{"formula": "GeCl2", "sg": "P4_12_12", "xc": "rev-vdW-DF2", "cell volume V [Å³]": 341.2, "number of formula units Z": 4}